Crystal & Space group & System & Method & Result \\
\hline
TiSiSe & P4/nmm & on the lattice of ZrSiSe & DFT (PBEsol) & mean nearest-neighbour (NN) spacing 2.665 Å; mean bond length between the Ti site and its 9 nearest neighbours 2.783 Å \\
potassium sodium lanthanum chloride (KNa2LaCl6) & R3 & substitutional magnesium impurity at the sodium site (site 1 of 2), 1 in 6 & DFT (r2SCAN) & energy of substitution 2.06 eV \\
MgCd4Te3S2 & Cm & - & DFT (LDA) & conduction-band effective mass 0.08 m0 \\
palladium gold antimonide (Pd6AuSb2) & C2/m & - & DFT (r2SCAN) & unscreened intraband plasma energy 4.91 eV; minimum Drude plasma frequency over polarization directions 3.79 eV; negative of the ratio of the real to the imaginary part of the permittivity at 633 nm 0.31; percentage of solar radiation absorbed by an opaque slab 37 %; T_lum (film thickness 10 nm) 31 %; energy width ΔE of the hyperbolic window 0.00 eV \\